Simulation summary

Calculations on Ga4GeSb2S [I-42m] with phonons at Γ and the response to a field (r2SCAN+rVV10) yield a low-frequency dielectric constant used as input to AMSET of 17.4 and an effective polar optical phonon energy ħω_po of 32 meV.
Calculations on MgBeSi2Sb4 [I-4] with phonons at Γ and the response to a field (r2SCAN) yield a low-frequency dielectric constant used as input to AMSET of 13.0 and an effective polar optical phonon energy ħω_po of 34 meV.
With phonons at Γ and the response to a field (r2SCAN+rVV10), we obtain for Ba3Th3Cu6Sb8 [R3] (temperature: 300, bands: hse06, carriers: holes, doping: 19) a low-frequency dielectric constant used as input to AMSET of 28.7 and an effective polar optical phonon energy ħω_po of 14 meV.
With phonons at Γ and the response to a field (r2SCAN), we obtain for CaMg5O6 [C2/m] (temperature: 900, bands: hse06, carriers: electrons, doping: 19) a low-frequency dielectric constant used as input to AMSET of 12.4 and an effective polar optical phonon energy ħω_po of 80 meV.
Calculations on Bi2OSe2 [C2/m] with phonons at Γ and the response to a field (r2SCAN+rVV10) yield a low-frequency dielectric constant used as input to AMSET of 32.8 and an effective polar optical phonon energy ħω_po of 25 meV.
With phonons at Γ and the response to a field (r2SCAN), we obtain for MgZnTeSe [P3m1] (temperature: 900, bands: hse06, carriers: electrons, doping: 19) a low-frequency dielectric constant used as input to AMSET of 8.6 and an effective polar optical phonon energy ħω_po of 32 meV.
Calculations on Sn2GeTe3 [Cmc21] (temperature: 600, bands: hse06, carriers: holes, doping: 19) with phonons at Γ and the response to a field (r2SCAN+rVV10) yield a low-frequency dielectric constant used as input to AMSET of 37.4 and an effective polar optical phonon energy ħω_po of 16 meV.
With phonons at Γ and the response to a field (r2SCAN), we obtain for Se8S [P1] (temperature: 600, bands: hse06, carriers: holes, doping: 19) a low-frequency dielectric constant used as input to AMSET of 8.0 and an effective polar optical phonon energy ħω_po of 14 meV.
Calculations on ullmannite-type BiIrSe with phonons at Γ and the response to a field (r2SCAN+rVV10) yield a low-frequency dielectric constant used as input to AMSET of 27.3 and an effective polar optical phonon energy ħω_po of 19 meV.